tetragonal ZrPd9Au2 (P4/mmm) | r2SCAN meta-GGA | main component V_zz of the EFG tensor at Zr: -0.83 ×10²¹ V/m² | (V_xx − V_yy)/V_zz at the Zr site: 0.00 | absolute value of the nuclear quadrupole coupling constant of zirconium: 3.51 MHz | highest Zr NQR frequency: 1.05 MHz
non-crystalline W–O (25 at.% W and 75 at.% O), molybdenum incorporated on the tungsten site, mean across sites | HSE06 hybrid DFT (remark: this method failed its lab check; a learned potential made the glass; the carrier often lies away from the defect) | triple acceptor level (2-/3-) above E_v: 3.61 eV | triple acceptor level (2-/3-) below E_c: 0.15 eV | transition level (0/2-) above E_v: 3.42 eV | transition level (0/2-) below E_c: 0.35 eV | transition level (-/3-) above E_v: 3.60 eV | transition level (-/3-) below E_c: 0.17 eV
orthorhombic VRhP (Pnma) | r2SCAN meta-GGA (remark: The state that began with all its spins parallel has moments of quite other sizes, and lies 86 meV per spin above this order in r2SCAN, which is far less than in the model. So its spins don't follow the model, and none of these values can be relied on) | mean combined spin moment of each V atom and the polarization it induces: 1.79 μ_B
monoclinic CsYScI6 (C2) | r²SCAN+rVV10 | mean combined spin moment of each Sc atom and the polarization it induces: 1 μ_B
SnGe7SeTe7 (Cm) | PET-OMat-S (machine-learned potential) | average volume per atom: 28.6 Å3/atom
Ta4GaGeC2 (P-6m2) | r2SCAN meta-GGA | absorptive part ε_2 of the interband dielectric function averaged from 800 to 2500 nm: 36
monoclinic Li6YLuAs4 (C2/m) | WC (remark: doubtful: the gap is so narrow that the bands may be crossed or inverted) | calculated band-gap energy: 0.05 eV
tetragonal Cs2Hg2MnCl4 (I4/mmm) | r²SCAN+rVV10 | calculated band-gap energy: 1.47 eV
monoclinic C9H15F6N3O3PRe (P21) | r²SCAN+rVV10 | formation energy: -0.83 eV per atom
monoclinic Cs3AcSb2Te6 (C2/m) | r²SCAN+rVV10 | formation energy: -0.99 eV per atom
tetragonal Sc5Cu4Ag (P4/mmm) | r2SCAN meta-GGA | average volume per atom: 17.5 Å3/atom
orthorhombic YMg2Pt (001) surface (Cmcm), Mg termination above YPt | r2SCAN meta-GGA | average surface stress (f_xx + f_yy)/2 (positive in tension): 1.5 N/m